{"formula": "tantalum niobium gallium boride (TaNb2GaB4)", "sg": "P-6m2", "xc": "GGA-PBEsol", "volume of the conventional unit cell [Å³]": 88.72, "number of atoms in the cell": 8}